DFT results

HSE06 hybrid DFT run on Lu2SSe2 (space group Immm), +2% uniaxial strain along [001] finished: computed E_gap = 1.80 eV